Formula	Space group	System	Functional	Remark	Result
ErO2H2Cl	#11	at 300 K	r2SCAN+rVV10	-	a-axis κph within one 100 nm crystallite 3.5 W m⁻¹ K⁻¹; single-grain lattice thermal conductivity κl (b axis, 100 nm grain) 6.2 W m⁻¹ K⁻¹
Mg2MnSbO6	P1	at 300 K	r2SCAN+U	-	a-axis κph within one 100 nm crystallite 7.2 W m⁻¹ K⁻¹; single-grain lattice thermal conductivity κl (b axis, 100 nm grain) 6.8 W m⁻¹ K⁻¹; κL along c in a single 100 nm grain 7.4 W m⁻¹ K⁻¹
SrBON	#14	at 600 K	DFT (r2SCAN)	-	a-axis κph within one 100 nm crystallite 1.2 W m⁻¹ K⁻¹; single-grain lattice thermal conductivity κl (b axis, 100 nm grain) 1.6 W m⁻¹ K⁻¹; κL along c in a single 100 nm grain 0.94 W m⁻¹ K⁻¹
USr3S6	#167	at 300 K	r2SCAN+rVV10	-	a-axis κph within one 100 nm crystallite 1.4 W m⁻¹ K⁻¹; single-grain lattice thermal conductivity κl (b axis, 100 nm grain) 1.4 W m⁻¹ K⁻¹; κL along c in a single 100 nm grain 1.0 W m⁻¹ K⁻¹
Ti2CrS6	#12	at 600 K	r2SCAN+rVV10	metallic, and in good metals electrons carry most of the heat; the lattice part leaves out scattering by electrons, so may be too high	a-axis κph within one 100 nm crystallite 2.3 W m⁻¹ K⁻¹; single-grain lattice thermal conductivity κl (b axis, 100 nm grain) 5.2 W m⁻¹ K⁻¹; κL along c in a single 100 nm grain 1.9 W m⁻¹ K⁻¹
CdCu2SiTe2S2	#5	at 300 K	DFT (r2SCAN)	-	a-axis κph within one 100 nm crystallite 1.6 W m⁻¹ K⁻¹; single-grain lattice thermal conductivity κl (b axis, 100 nm grain) 1.8 W m⁻¹ K⁻¹; κL along c in a single 100 nm grain 1.8 W m⁻¹ K⁻¹
Cs2Ge2S5	#15	at 300 K	r2SCAN+rVV10	-	a-axis κph within one 100 nm crystallite 0.36 W m⁻¹ K⁻¹; single-grain lattice thermal conductivity κl (b axis, 100 nm grain) 0.31 W m⁻¹ K⁻¹; κL along c in a single 100 nm grain 0.35 W m⁻¹ K⁻¹
Bi2S3	R-3m	at 300 K	r2SCAN+rVV10	-	a-axis κph within one 100 nm crystallite 2.6 W m⁻¹ K⁻¹; single-grain lattice thermal conductivity κl (b axis, 100 nm grain) 2.6 W m⁻¹ K⁻¹; κL along c in a single 100 nm grain 0.56 W m⁻¹ K⁻¹
BeLiSb	#186	at 300 K	DFT (r2SCAN)	-	a-axis κph within one 100 nm crystallite 5.9 W m⁻¹ K⁻¹; single-grain lattice thermal conductivity κl (b axis, 100 nm grain) 5.9 W m⁻¹ K⁻¹; κL along c in a single 100 nm grain 6.6 W m⁻¹ K⁻¹
Fe2Sr2LiN3	#15	at 300 K	DFT (r2SCAN)	-	a-axis κph within one 100 nm crystallite 4.4 W m⁻¹ K⁻¹; single-grain lattice thermal conductivity κl (b axis, 100 nm grain) 3.4 W m⁻¹ K⁻¹; κL along c in a single 100 nm grain 3.9 W m⁻¹ K⁻¹
indium(III) chloride	#12	at 300 K	r2SCAN+rVV10	-	a-axis κph within one 100 nm crystallite 2.3 W m⁻¹ K⁻¹; single-grain lattice thermal conductivity κl (b axis, 100 nm grain) 2.2 W m⁻¹ K⁻¹; κL along c in a single 100 nm grain 0.79 W m⁻¹ K⁻¹
Fe3B7O14	#9	at 300 K	r2SCAN+U	-	a-axis κph within one 100 nm crystallite 5.9 W m⁻¹ K⁻¹; single-grain lattice thermal conductivity κl (b axis, 100 nm grain) 5.8 W m⁻¹ K⁻¹; κL along c in a single 100 nm grain 5.7 W m⁻¹ K⁻¹
HfMgN2	#166	at 600 K	DFT (r2SCAN)	-	a-axis κph within one 100 nm crystallite 7.2 W m⁻¹ K⁻¹; single-grain lattice thermal conductivity κl (b axis, 100 nm grain) 7.2 W m⁻¹ K⁻¹; κL along c in a single 100 nm grain 3.2 W m⁻¹ K⁻¹
NaIO2F2	#63	at 300 K	DFT (r2SCAN)	-	a-axis κph within one 100 nm crystallite 1.6 W m⁻¹ K⁻¹; single-grain lattice thermal conductivity κl (b axis, 100 nm grain) 0.97 W m⁻¹ K⁻¹; κL along c in a single 100 nm grain 1.7 W m⁻¹ K⁻¹
Y2Cu2O5	Pnma	at 600 K	DFT (r2SCAN)	-	a-axis κph within one 100 nm crystallite 2.4 W m⁻¹ K⁻¹; single-grain lattice thermal conductivity κl (b axis, 100 nm grain) 2.6 W m⁻¹ K⁻¹; κL along c in a single 100 nm grain 2.3 W m⁻¹ K⁻¹
C14 Co2Ta	#194	at 600 K	DFT (r2SCAN)	metallic, and in good metals electrons carry most of the heat; the lattice part leaves out scattering by electrons, so may be too high	a-axis κph within one 100 nm crystallite 3.0 W m⁻¹ K⁻¹; single-grain lattice thermal conductivity κl (b axis, 100 nm grain) 3.0 W m⁻¹ K⁻¹; κL along c in a single 100 nm grain 3.2 W m⁻¹ K⁻¹
MnThSe3	Cmcm	at 300 K	DFT (r2SCAN)	-	a-axis κph within one 100 nm crystallite 0.91 W m⁻¹ K⁻¹; single-grain lattice thermal conductivity κl (b axis, 100 nm grain) 0.62 W m⁻¹ K⁻¹; κL along c in a single 100 nm grain 1.3 W m⁻¹ K⁻¹
AlGaBaSe4	#125	at 300 K	r2SCAN+rVV10	-	a-axis κph within one 100 nm crystallite 1.3 W m⁻¹ K⁻¹; single-grain lattice thermal conductivity κl (b axis, 100 nm grain) 1.3 W m⁻¹ K⁻¹; κL along c in a single 100 nm grain 3.3 W m⁻¹ K⁻¹
Ga2SrTe4	#66	at 300 K	r2SCAN+rVV10	-	a-axis κph within one 100 nm crystallite 1.9 W m⁻¹ K⁻¹; single-grain lattice thermal conductivity κl (b axis, 100 nm grain) 1.1 W m⁻¹ K⁻¹; κL along c in a single 100 nm grain 1.0 W m⁻¹ K⁻¹
Ni2Te3O8	#15	at 300 K	r2SCAN+U	-	a-axis κph within one 100 nm crystallite 2.6 W m⁻¹ K⁻¹; single-grain lattice thermal conductivity κl (b axis, 100 nm grain) 2.3 W m⁻¹ K⁻¹; κL along c in a single 100 nm grain 2.9 W m⁻¹ K⁻¹
FeGeF6	P-1	at 300 K	r2SCAN+U	-	a-axis κph within one 100 nm crystallite 3.4 W m⁻¹ K⁻¹; single-grain lattice thermal conductivity κl (b axis, 100 nm grain) 3.4 W m⁻¹ K⁻¹; κL along c in a single 100 nm grain 4.0 W m⁻¹ K⁻¹
wurtz-stannite CdLi2GeS4	-	at 300 K	DFT (r2SCAN)	-	a-axis κph within one 100 nm crystallite 3.4 W m⁻¹ K⁻¹; single-grain lattice thermal conductivity κl (b axis, 100 nm grain) 1.5 W m⁻¹ K⁻¹; κL along c in a single 100 nm grain 2.5 W m⁻¹ K⁻¹
Ga2Cu2Se3S	#5	at 300 K	DFT (r2SCAN)	-	a-axis κph within one 100 nm crystallite 3.0 W m⁻¹ K⁻¹; single-grain lattice thermal conductivity κl (b axis, 100 nm grain) 3.0 W m⁻¹ K⁻¹; κL along c in a single 100 nm grain 2.8 W m⁻¹ K⁻¹
Sn3Zn2O8	#12	at 600 K	DFT (r2SCAN)	-	a-axis κph within one 100 nm crystallite 3.0 W m⁻¹ K⁻¹; single-grain lattice thermal conductivity κl (b axis, 100 nm grain) 5.9 W m⁻¹ K⁻¹; κL along c in a single 100 nm grain 6.3 W m⁻¹ K⁻¹